First-principles data

Fe4Ni15Ge (P4/mmm) / r²SCAN / E_form: -0.15 eV per atom
Au2 Bi1 In1 Pt1 (P3m1, trigonal) / GGA-PBEsol / E_form: 0.05 eV per atom
Na1 O6 Rb3 Te2 (P3̄m1, trigonal) / r²SCAN / E_form: -1.60 eV per atom
Mg3Fe4Mo6O24 (P-1) / r2SCAN+U / E_form: -2.05 eV per atom
ScIr2Ga3 (Cmcm) / r²SCAN / E_form: -0.64 eV per atom
Ge1 Sb1 Ta6 (Pm3̄, cubic) / OFR2 / E_form: -0.13 eV per atom
Ba6 P3 Sb1 (P2₁/m, monoclinic) / r²SCAN / E_form: -1.25 eV per atom
Ba3 S1 Se2 (P3̄m1, trigonal) / MACE-MPA-0+D3(BJ) (machine-learned potential) / E_form: -2.13 eV per atom
Cr7 Zr6 (C2/m, monoclinic) / r²SCAN / E_form: 0.13 eV per atom
C3 S3 Ta4 V2 (C2/c, monoclinic) / r²SCAN / E_form: -0.85 eV per atom
Al2 In1 P2 Sb1 (Cm, monoclinic) / HSE / E_form: -0.45 eV per atom
Pd6 Ta1 Zn1 (P4/mmm, tetragonal) / DFT-LDA (remark: doubtful: it includes the strain energy of another functional's geometry) / E_form: -0.49 eV per atom
Pd1 Ru5 V4 (P4/mmm, tetragonal) / r²SCAN / E_form: -0.24 eV per atom
Ba1 O11 V6 (P6₃/mmc, hexagonal) / revPBE / E_form: -2.27 eV per atom
B1 Pd2 Rh4 Sn2 (I4/mmm, tetragonal) / r²SCAN / E_form: -0.42 eV per atom
C₃₀H₃₀N₈O₆ (P1̄, triclinic) / r2SCAN+rVV10 / E_form: -0.17 eV per atom